According to HSE06, M-type GdTaO$_4$ (#15) (remark: other calculations of this phase find no net moment) has a net magnetic moment of 7.00 μB/formula unit.
At the r2SCAN level, Ti3V3Pt2 (Pmm2) shows a magnetic moment of 0.00 μB per formula unit.
At the r2SCAN+rVV10 level, LaMnAs (#129) (remark: another spin order may be lower) shows a net magnetic moment of 2.85 μB/formula unit.
At the r2SCAN level, EuCo$_2$Ga$_3$ (#63) shows a net magnetic moment of 0.00 μB/formula unit.
According to r2SCAN, Rb3Ca2VW2O12 (C2/c) has a total magnetic moment per formula unit of 0.00 μB.
At the r2SCAN+rVV10 level, AgCuMgSiTe3Se (Pc) shows a total magnetic moment of 0.00 μB per formula unit.
According to r2SCAN+rVV10, Cs$_4$Cr$_2$S$_5$ (#2) has a total magnetic moment of 0.00 μB/formula unit.
At the r2SCAN+rVV10 level, Na2CaBr4 (I4/mmm) shows a M$_{tot}$ per f.u. of 0.00 μ_B.
According to r2SCAN, Zr$_2$CuSi (#12) has a net magnetic moment of 0.00 μB per formula unit.
At the r2SCAN+U level, K$_2$PuBr$_6$ (#12) shows a magnetic moment per formula unit of 0.00 μB.
At the PBEsol level, Co$_4$PtFe (#25) (remark: another spin order may be lower) shows a magnetic moment of 9.60 μB per formula unit.
According to r2SCAN+rVV10, Li$_4$CoH$_4$ (#87) has a magnetic moment of 1.00 μB/formula unit.
At the r2SCAN+rVV10 level, MgOs$_2$Si$_2$ (#139) shows a magnetic moment of 0.00 μB per formula unit.
According to HISS, Ba$_3$CaFe$_2$O$_9$ (#164) has a total magnetic moment of 0.00 μB/formula unit.
According to r2SCAN, VSb3Se8 (R-3m) has a M$_{tot}$ per f.u. of 1.91 μ_B.
According to r2SCAN, Mg$_2$Zr$_5$O$_{12}$ (#2) has a total spin moment of 0.00 μB per formula unit.